Computed values

1. Ba$_{8}$Pt$_{4}$Sc$_{3}$O$_{18}$ (Pm$\bar{3}$m): DFT (r2SCAN) E_above_hull 0.0 meV per atom, cohesive energy 5.66 eV atom⁻¹, D(E$_{F}$) 0.42 per eV per atom, bare Sommerfeld coefficient 33.0 mJ/(mol K²), mass density 6.98 g cm⁻³, formation energy per atom including spin-orbit coupling -2.571 eV atom⁻¹
2. ScWSi (Pnma): DFT (r2SCAN) E_above_hull 4 meV per atom, cohesive energy 6.13 eV atom⁻¹, D(E$_{F}$) 0.41 per eV per atom, bare Sommerfeld coefficient 2.91 mJ/(mol K²), mass density 8.44 g cm⁻³, formation energy per atom including spin-orbit coupling -0.563 eV atom⁻¹
3. Hf$_{3}$InC$_{2}$ (P6$_{3}$/mmc): DFT (r2SCAN) E_above_hull 0.0 meV per atom, cohesive energy 7.05 eV atom⁻¹, D(E$_{F}$) 0.23 per eV per atom, bare Sommerfeld coefficient 3.30 mJ/(mol K²), mass density 11.74 g cm⁻³, formation energy per atom including spin-orbit coupling -0.937 eV atom⁻¹
4. Ni$_{6}$SnTe$_{2}$ (I4mm): DFT (r2SCAN) E_above_hull 38 meV per atom, cohesive energy 4.11 eV atom⁻¹, D(E$_{F}$) 0.56 per eV per atom, bare Sommerfeld coefficient 11.79 mJ/(mol K²), mass density 8.86 g cm⁻³, formation energy per atom including spin-orbit coupling -0.139 eV atom⁻¹
5. TiV$_{8}$W$_{3}$ (P3m1): DFT (r2SCAN) E_above_hull 7 meV per atom, cohesive energy 5.54 eV atom⁻¹, D(E$_{F}$) 0.53 per eV per atom, bare Sommerfeld coefficient 15.0 mJ/(mol K²), mass density 9.82 g cm⁻³, formation energy per atom including spin-orbit coupling -0.035 eV atom⁻¹
6. La5AgBi3 (P63/mcm): r2SCAN+rVV10 E_above_hull 16 meV per atom, cohesive energy 4.48 eV atom⁻¹, D(E$_{F}$) 0.92 per eV per atom, bare Sommerfeld coefficient 19.53 mJ/(mol K²), mass density 8.37 g cm⁻³, formation energy per atom including spin-orbit coupling -0.913 eV atom⁻¹
7. LaRh$_{2}$GaSi (I4mm): DFT (r2SCAN) E_above_hull 0.0 meV per atom, cohesive energy 5.50 eV atom⁻¹, D(E$_{F}$) 0.51 per eV per atom, bare Sommerfeld coefficient 6.00 mJ/(mol K²), mass density 8.05 g cm⁻³
8. NiAuBi4 (C2/c): r2SCAN+rVV10 E_above_hull 106 meV per atom, cohesive energy 3.05 eV atom⁻¹, D(E$_{F}$) 0.57 per eV per atom, bare Sommerfeld coefficient 7.98 mJ/(mol K²), mass density 11.95 g cm⁻³, formation energy per atom including spin-orbit coupling 0.143 eV atom⁻¹
9. V$_{7}$Os (I4/mmm): DFT (r2SCAN) E_above_hull 0.0 meV per atom, cohesive energy 5.33 eV atom⁻¹, D(E$_{F}$) 1.02 per eV per atom, bare Sommerfeld coefficient 19.28 mJ/(mol K²), mass density 8.58 g cm⁻³, formation energy per atom including spin-orbit coupling -0.232 eV atom⁻¹
10. BiHfTe (R$\bar{3}$m): r2SCAN+rVV10 E_above_hull 115 meV per atom, cohesive energy 4.39 eV atom⁻¹, D(E$_{F}$) 0.44 per eV per atom, bare Sommerfeld coefficient 3.12 mJ/(mol K²), mass density 9.60 g cm⁻³, formation energy per atom including spin-orbit coupling -0.487 eV atom⁻¹
11. Zn2GaAl3 (P63/mmc): DFT (r2SCAN) E_above_hull 47 meV per atom, cohesive energy 2.71 eV atom⁻¹, D(E$_{F}$) 0.31 per eV per atom, bare Sommerfeld coefficient 4.38 mJ/(mol K²), mass density 4.99 g cm⁻³
12. TiCoAl$_{2}$ (P4/mmm): DFT (r2SCAN) E_above_hull 51 meV per atom, cohesive energy 4.62 eV atom⁻¹, D(E$_{F}$) 0.43 per eV per atom, bare Sommerfeld coefficient 4.04 mJ/(mol K²), mass density 4.84 g cm⁻³
13. BaPd$_{2}$BiAs (P2$_{1}$/m): DFT (r2SCAN) E_above_hull 8 meV per atom, cohesive energy 3.85 eV atom⁻¹, D(E$_{F}$) 0.50 per eV per atom, bare Sommerfeld coefficient 5.95 mJ/(mol K²), mass density 8.80 g cm⁻³, formation energy per atom including spin-orbit coupling -0.747 eV atom⁻¹
14. HfVAl$_{6}$ (P4/mmm): DFT (r2SCAN) E_above_hull 23 meV per atom, cohesive energy 4.44 eV atom⁻¹, D(E$_{F}$) 0.26 per eV per atom, bare Sommerfeld coefficient 4.88 mJ/(mol K²), mass density 5.16 g cm⁻³, formation energy per atom including spin-orbit coupling -0.365 eV atom⁻¹
15. KEuFeO$_{3}$ (Cmcm): r2SCAN+U E_above_hull 153 meV per atom, D(E$_{F}$) 0.38 per eV per atom, bare Sommerfeld coefficient 5.40 mJ/(mol K²), mass density 4.58 g cm⁻³
16. Ti$_{6}$CoZn (I4/mmm): DFT (r2SCAN) E_above_hull 60 meV per atom, cohesive energy 4.40 eV atom⁻¹, D(E$_{F}$) 0.81 per eV per atom, bare Sommerfeld coefficient 15.20 mJ/(mol K²), mass density 5.40 g cm⁻³